Computed values

[HSE] PtHfCa₄O₈ [P2/m], (010) in-plane biaxial strain of -4.5%: onset of strong absorption (10 per μm) = 4.501 eV, reflectance at 589 nm = 12.54 %, refractive index at 589 nm = 2.096, extinction coefficient at 589 nm = 0.000, refractive index at 193 nm = 2.129, extinction coefficient at 193 nm = 0.785
[r²SCAN] LiGe (101) surface [I4₁/a], half a plane of Li termination above Ge and 2 Li: work function = 3.74 eV
[r²SCAN with HSE06 band edges] KNa2P3O9 [P-1], N on O's site, site 2i at 0.15 0.87 0.35: unpaired electrons (charge 0) = 1, unpaired electrons (charge -1) = 0.00
[r²SCAN] B2 RhY (211) surface [Pm-3m]: surface energy = 1.48 J/m²
[r²SCAN with HSE06 band edges] RhBa₄SbO₈ [Cmmm], Oᵢ center (remark: further charges may be stable): transition level above valence band (0/-2) = 1.84 eV, transition level below conduction band (0/-2) = 0.00 eV
[r²SCAN] Mg₉LaSr₂ [R-3m]: permittivity at 633 nm (ε1) = -9.9, permittivity at 633 nm (ε2) = 11
[r²SCAN] PdBaAsO₆ [P312]: log moment slope with log volume = 0.10, hydrostatic bulk modulus = 102 GPa
[r²SCAN] Y7Al2Te2 [Imm2]: electrons per atom (filled shells, Y 4d) = 2.1, band centre from the Fermi level (filled shells, Y 4d) = -1.68 eV, electrons per atom (filled shells, Al 3p) = 2.6, band centre from the Fermi level (filled shells, Al 3p) = -1.52 eV, electrons per atom (filled shells, Te 5s) = 1.6, band centre from the Fermi level (filled shells, Te 5s) = -12.52 eV
[r²SCAN] HfSr₂O₄ [Pbam]: gap slope with pressure = 13.7 meV/GPa, theoretical gap slope with log volume = -1.66 eV, theoretical least direct gap slope with log volume = -1.66 eV, hydrostatic bulk modulus = 121 GPa
[r²SCAN+rVV10] Bi₃O₂Se₃ [I4/mmm]: electron density of states mass = 1.0 m_e, effective density of conduction states at 300 K = 2.6e+19 per cm³, distance to the next conduction band = 0.02 eV, hole mass = 1.1 m_e, hole density of states mass = 2.2 m_e, effective density of valence states at 300 K = 8.1e+19 per cm³
[r²SCAN] Be₂RaH₆ [C2/c]: nearest neighbours (Be–H) = 1.41 Å, nearest neighbours (Ra–H) = 2.67 Å
[a learned potential, at 300 K with vibrations, on a structure that the potential relaxed and DFT didn't] Al₃Hf₄ [P6/mmm]: volume at 300 K with vibrations by a learned potential = 19.19 Å³ per atom
[HSE06+BSE] KNaSeO₄ [I-4]: binding energy of the lowest direct exciton = 3.006 eV, energy of the lowest bright exciton = 4.458 eV, refractive index at 589 nm with excitons = 1.539
[r²SCAN] Ru₄CrTa₅ [P4/mmm]: absorption of a small sphere in water (400 to 700 nm) = 8.5 μm²/μm³, absorption of a small sphere in water (700 to 1350 nm) = 4.0 μm²/μm³
[HSE06 + SOC] rhombohedral silver bismuth selenide: undoped conductivity over relaxation time (a, 300 K) = 0.0020 ×10¹⁸ per Ω m s, undoped conductivity over relaxation time (a, 600 K) = 0.28 ×10¹⁸ per Ω m s, undoped conductivity over relaxation time (a, 900 K) = 1.9 ×10¹⁸ per Ω m s, undoped conductivity over relaxation time (c, 300 K) = 0.00099 ×10¹⁸ per Ω m s, undoped conductivity over relaxation time (c, 600 K) = 0.13 ×10¹⁸ per Ω m s, undoped conductivity over relaxation time (c, 900 K) = 0.92 ×10¹⁸ per Ω m s
[r²SCAN] Al₃Ga₂Sr₂Ba [P6₃/mmc]: unscreened plasma energy of free electrons = 2.73 eV, least unscreened plasma energy over polarisations = 2.11 eV, lowest plasmon = 11.19 eV, sunlight absorbed by an opaque piece = 45 %, daylight through a 10 nm film = 23 %, width of hyperbolic range = 0.00 eV
[r²SCAN] CeHf3O8 [P1] (remark: signs depend on the cell's orientation): electrons' part of the Pockels coefficient (r32) = -0.77 pm/V, electrons' part of the Pockels coefficient (r22) = 1.61 pm/V, electrons' part of the Pockels coefficient (r12) = -0.55 pm/V, electrons' part of the Pockels coefficient (r11) = -1.12 pm/V, electrons' part of the Pockels coefficient (r33) = 0.10 pm/V, electrons' part of the Pockels coefficient (r43) = -0.77 pm/V
[r²SCAN] GaZn₂Y [P6₃/mmc]: absorption of a small sphere in water (400 to 700 nm) = 11 μm²/μm³, absorption of a small sphere in water (700 to 1350 nm) = 3.1 μm²/μm³
[r²SCAN+U] Tl4Ni3PdO14 [R-3m], (11-20) surface, no spin: surface ionization energy = 5.29 eV
[HSE] MnCo [Pm-3m], +2.4% biaxial strain in the (110) plane (remark: doubtful; without LO-TO splitting): top optical phonon = 270 cm⁻¹
[r²SCAN+rVV10] Cr(110) on ZrO2(001) (baddeleyite structure) (remark: this method failed a lab check: a work of adhesion's change between two substrates): work of separation = 2.18 J/m², work of adhesion (at most twice the metal's surface energy) = 2.18 J/m², contact angle = 108 degrees
[r²SCAN+rVV10 with HSE06 band edges] CsAsSe₂ [Pbca], Br_Se center, on the 8c site with fractional coordinates (0.14, 0.03, 0.42): transition level above valence band (+1/0) = 0.79 eV, transition level below conduction band (+1/0) = 1.21 eV, transition level above valence band (0/-1) = 1.24 eV, transition level below conduction band (0/-1) = 0.76 eV
[r²SCAN+rVV10] Tl2PbAt4 [Cmmm]: energy above hull = 45 meV/atom, density = 7.22 g/cm³, formation energy with spin-orbit coupling = -0.388 eV/atom
[HSE06 + SOC] Cd₇MgTe₈ [F-43m], p-type conduction: highest power factor over relaxation time (300 K) = 6.0 ×10¹⁰ W/(m K² s), highest power factor over relaxation time (600 K) = 17 ×10¹⁰ W/(m K² s), highest power factor over relaxation time (900 K) = 29 ×10¹⁰ W/(m K² s)
[GGA-PBEsol] Bi₂MgLa [I4/mmm]: elastic constant C44 = 27.29 GPa, Poisson's ratio (Hill average) = 0.276, longitudinal speed of sound in a polycrystal = 3.098 km/s, transverse speed of sound in a polycrystal = 1.723 km/s, elastic Debye temperature = 185.8 K
[HSE] SmCsS₂ [R-3m], p-type conduction: highest power factor over relaxation time (300 K) = 12 ×10¹⁰ W/(m K² s), highest power factor over relaxation time (600 K) = 38 ×10¹⁰ W/(m K² s), highest power factor over relaxation time (900 K) = 61 ×10¹⁰ W/(m K² s)
[r²SCAN with HSE06 band edges] magnesium germanium nitride (MgGeN₂) [I-42d], Geᵢ center, equilibrated with the crystal's decomposition phases (remark: further charges may be stable): formation energy with Fermi level at valence band top (charge +2) = 2.33 eV, formation energy with Fermi level at valence band top (charge +1) = 5.02 eV, formation energy with Fermi level at valence band top (charge 0) = 8.34 eV
[r²SCAN+U] Sr2CrWO6 [P21/c]: mean Bader charge (Sr) = 1.63 e, mean Bader charge (Cr) = 1.90 e, mean Bader charge (W) = 2.83 e, mean Bader charge (O) = -1.33 e
[GGA-PBEsol] Cd₃ZnSSeTe₂ [Cm]: hole mass (harmonic mean over directions) = 0.158 m_e, shear modulus (Hill average) = 17.17 GPa, Young's modulus (Hill average) = 46.26 GPa, highest zone-centre vibration of the computed cell = 272.9 cm⁻¹, energy of mixing from Cd4SSeTe2 and Zn4SSeTe2 in the I-42m structure = 2.983 meV/atom, Poisson's ratio (Hill average) = 0.347
[r²SCAN with HSE06 band edges] BaZn₃V₂O₁₀H₂ [R-3m], Vac_Ba center, growth conditions most conducive to defect formation (remark: By its imaginary polar vibration the perfect crystal would distort at 0 K, and these numbers are for the undistorted form): formation energy with Fermi level in mid gap = 0.77 eV
[r²SCAN] NbEuF₆ [R-3m]: field gradient Vzz (Eu) = 0.161 ×10²¹ V/m², field gradient's asymmetry (Eu) = 0.00, quadrupole coupling size (Eu) = 3.52 MHz, highest NQR line (Eu) = 1.06 MHz, field gradient Vzz (Nb) = -11.9 ×10²¹ V/m², field gradient's asymmetry (Nb) = 0.00
[r²SCAN] TiZr₃O₈ [I-42m]: hole mass (harmonic mean over directions) = 1.685 m_e